Computed values

We ran DFT-HSE06 on Ba2SrMgSe2S2 (P2/m) (2 + 2 superlattice) and found that its mean distance from S to its 6 nearest neighbours is 3.044 Å and its mean distance from Se to its 6 nearest neighbours is 3.118 Å.